Calculated properties

C4H4I2HgN2 [C2/c] by DFT-LDA (remark: doubtful: it relaxed to a cell whose proportions differ from the given one's by over 8%) => volume of the unit cell 792.2 Å³, number of formula units Z 4
La₃AlO [#221] by r2SCAN meta-GGA => volume of the unit cell 127.8 Å³, number of formula units Z 1, volume per atom 25.57 Å³
SiSn [#8] by PET-OMat-S (machine-learned potential) => volume of the unit cell 549.3 Å³, number of formula units Z 10, volume per atom 27.46 Å³
AgRu₂O₄ [#62] by r2SCAN meta-GGA => volume of the unit cell 308.8 Å³, number of formula units Z 4
rhenium disilicide [#180] by r2SCAN meta-GGA => volume of the unit cell 117.8 Å³, number of formula units Z 3, volume per atom 13.09 Å³
ZrSnO₄ [#31] by r²SCAN+rVV10 => volume of the unit cell (Z = 2) 148.9 Å³
Ca₅Sb₃ [#193] by r²SCAN+rVV10 => volume of the unit cell (16 atoms) 488.0 Å³
Rb₃RhCl₂F₄ [#12] by SevenNet-0 (machine-learned potential) => volume of the unit cell (20 atoms) 521.7 Å³
pyrite-type osmium(IV) sulfide by r²SCAN+rVV10 => volume of the unit cell 178.0 Å³, number of formula units Z 4
KBaRhF₆ [#216] by r2SCAN meta-GGA => volume of the unit cell (36 atoms) 540.4 Å³
CdZn₃O₄ [#25] by r2SCAN meta-GGA => volume of the unit cell 102.1 Å³, number of formula units Z 1
WMoSSe₃ [#31] by PET-OMat-S+D3(BJ) (machine-learned potential) => volume of the unit cell 231.2 Å³, number of formula units Z 2